Simulation summary

Task: estimate the r2SCAN result for Ge on Y's site next to a vacancy of Y in cubic Y2O3 (Ia-3) (remark: the host may rearrange around Ge_Y–v_Y(+1); the host may rearrange around Ge_Y–v_Y(0)).
Answer: metastable charge-state transition level (0/+) referenced to the VBM 1.01 eV

Task: estimate the HSE06 result for Si on Al's site in θ-Al2O3 (C2/m).
Answer: metastable charge-state transition level (0/+) referenced to the VBM 6.24 eV, metastable charge-state transition level (0/+) under the CBM 0.33 eV, metastable charge-state transition level (-/0) referenced to the VBM 6.13 eV and metastable charge-state transition level (-/0) under the CBM 0.44 eV

Q: What does r2SCAN give for N<sub>O</sub>–N<sub>O</sub> in zircon (ZrSiO<sub>4</sub>)?
A: The metastable charge-state transition level (+/2+) referenced to the VBM is 0.78 eV, the metastable charge-state transition level (-/0) referenced to the VBM is 2.72 eV and the metastable charge-state transition level (2-/-) referenced to the VBM is 2.19 eV.

Task: estimate the HSE06 result for Na<sub>Cd</sub>–Na<sub>Cd</sub> in zinc-blende CdTe.
Answer: metastable charge-state transition level (2-/-) referenced to the VBM 0.41 eV and metastable charge-state transition level (2-/-) under the CBM 1.11 eV

Q: What does HSE06 give for N<sub>O</sub>–B<sub>Mg</sub> in periclase (MgO)?
A: The metastable charge-state transition level (2+/3+) referenced to the VBM is 1.84 eV, the metastable charge-state transition level (2+/3+) under the CBM is 4.71 eV, the metastable charge-state transition level (+/2+) referenced to the VBM is 1.05 eV, the metastable charge-state transition level (+/2+) under the CBM is 5.49 eV, the metastable charge-state transition level (0/+) referenced to the VBM is 1.14 eV and the metastable charge-state transition level (0/+) under the CBM is 5.40 eV.

Q: What does r2SCAN give for H<sub>i</sub>–C<sub>N</sub> in wurtzite AlN (remark: C_N–H_i(+4) may not be converged)?
A: The metastable charge-state transition level (3+/4+) referenced to the VBM is -0.23 eV.

Task: estimate the r2SCAN result for Va<sub>O</sub>–N<sub>O</sub> in cassiterite (SnO<sub>2</sub>).
Answer: metastable charge-state transition level (4+/5+) referenced to the VBM -0.91 eV and metastable charge-state transition level (3+/4+) referenced to the VBM -0.47 eV

Task: estimate the r2SCAN result for C on P's site next to Cd on In's site in zinc-blende InP (F-43m) (remark: C_P–Cd_In(+2) can rearrange into a lower defect; the host may rearrange around C_P–Cd_In(+2); C_P–Cd_In can rearrange into a lower defect).
Answer: metastable charge-state transition level (+/2+) referenced to the VBM -0.02 eV